Simulation summary

crystal & symmetry & system & theory & remark & net magnetization [Bohr magnetons per atom] \\
\hline
monoclinic TcSc$_{2}$O$_{5}$ & C2/m & - & r2SCAN meta-GGA & - & 0.00 \\
PdNi6Al & P4/mmm & +0.8% biaxial strain in the (001) plane & DFT (PBEsol) & - & 0.30 \\
Ho2ScNi2 & P4/mbm & - & r2SCAN meta-GGA & 4f moments left out & 0.00 \\
rhombohedral AuAg$_{2}$Cu$_{3}$Si & R$\bar{3}$m & - & r2SCAN meta-GGA & - & 0.00 \\
rhombohedral FeMnSe$_{2}$ & R3m & - & r2SCAN meta-GGA & - & 0.00 \\
cubic calcium orthogermanate & Fd$\bar{3}$m & - & r2SCAN+U & - & 0.00 \\
tetragonal Al$_{3}$GaAu$_{2}$ & P$\bar{4}$m2 & - & r2SCAN meta-GGA & - & 0.00 \\
CsBF4 & P4/nmm & - & HSE06 hybrid DFT & - & 0.00 \\
BaTi2Sb2 & I4/mmm & - & DFT (PBE) & - & 0.00 \\
K2LuSbSe4 & P2/m & - & r2SCAN+rVV10 & - & 0.00 \\
hexagonal LuLiGe & P$\bar{6}$2m & - & r2SCAN meta-GGA & - & 0.00 \\
orthorhombic gallium dibromide & Pnna & - & r2SCAN+rVV10 & - & 0.00 \\